crystal; space group; method; volume of the conventional unit cell [Å³]; number of atoms in the cell
TaNb6Au; Pm-3; r2SCAN; 144.6; 8